LDA run on Ge2Sb2Se5 in Cm finished: volume of the conventional unit cell = 450.7 Å³, number of formula units Z = 2, volume per atom = 25.04 Å³